Simulation summary

We ran HSE06 on the Fe5WSi4 (110) surface (P4/mmm) (film thickness 5.8 Å) and found that its calculated band gap is 0.00 eV. We ran r2SCAN on the TiMo7 (112) surface (P4/mmm) and found that its surface energy is 2.97 J/m².